DFT results

Within r2SCAN+rVV10 with HSE06 band edges, a Tl(0001) contact to ZrS3 monolayer (remark: this method failed a lab check: a barrier's change between two contacts, against spectra) is found to have an E_c − E_F at the interface of 0.0372 eV and an E_F − E_v at the interface of 1.99 eV.
Ba2IrO6Ru (space group R-3m) was studied in r2SCAN, where its Ru spin moment magnitude (with SOC) equals 1.18 Bohr magnetons and its O spin moment magnitude (with SOC) equals 0.10 Bohr magnetons.
Within r2SCAN, AuGe2La3 (space group Pnma) is found to have a μ_0M of 0.12 T and an electron spin polarisation at ε_F of 37 %.
Within r2SCAN, InGa2AlAs4 (space group R3m) (on the lattice of InGa2AlP4) is found to have a lowest optical-branch frequency at the BZ center (negative for an imaginary mode) of 34.70 cm-1.
Zr3Co8Cu (space group R3m) was studied in r2SCAN, where its μ_0M equals 0.70 T and its electron spin polarisation at ε_F equals -49 %.
Ge3Cl2Br4 (space group P-3m1) was studied in HSE06, where its calculated minimum direct band gap equals 3.121 eV and its median optical transition energy equals 6.051 eV.
Ba2O6PbZr (space group P4/mmm) was studied in MACE-MPA-0 (machine-learned potential), where its atomic volume equals 15.9 A^3/atom.
Within r2SCAN+rVV10, C6H16Cl2GeP2 (space group C2/c) is found to have an electric field gradient V_zz at Cl of 9.46 ×10²¹ V/m², a (V_xx − V_yy)/V_zz at the Cl site of 0.02, a magnitude of the Cl quadrupole coupling constant of 18.7 MHz and a highest Cl NQR frequency of 9.34 MHz.
NiPd4Se (space group C2/m) was studied in PBEsol+DMFT, where its largest local d moment surviving at long times in the paramagnet equals 0.719 Bohr magnetons and its largest instantaneous d-shell magnetic moment equals 1.054 Bohr magnetons.
AgAl5Ni2 (space group P2) was studied in PBEsol, where its atomic volume equals 13.9 A^3/atom.
Within r2SCAN+U, Li5Mn2Fe3O10 (space group P-1) is found to have a Bader volume averaged over Li sites of 3.0 Å3, a Bader volume averaged over Mn sites of 7.9 Å3, a Bader volume averaged over Fe sites of 7.5 Å3 and a Bader volume averaged over O sites of 13.1 Å3.
As measured, CaO5SiTi (C2/c) has a bulk modulus of 131.4 GPa (titanite structure, A2/a, isothermal, high-pressure phase, fit to data above 3.6 GPa, K' fixed at 4, high-pressure X-ray diffraction). titanite (CaO5SiTi) (space group C2/c) was studied in PBE0, where its bulk modulus B_0 equals 136 GPa.
Within r2SCAN, YNbO4 (space group I41/amd) is found to have a net spin moment of 0.00 μ_B/atom.
Sr2HfIrO6 (space group C2/m) was studied in r2SCAN, where its net spin moment equals 0.10 μ_B/atom.
GeLa2Ru (space group Amm2) was studied in PET-OMat-S (machine-learned potential), where its formation energy per atom equals -0.55 eV per atom.
NaYS2(0001) on a SrMg2Bi2(0001) substrate was studied in r2SCAN+rVV10 with HSE06 band edges, where its VBO (NaYS2 relative to SrMg2Bi2) equals -2.97 eV and its CBO (NaYS2 relative to SrMg2Bi2) equals -0.35 eV.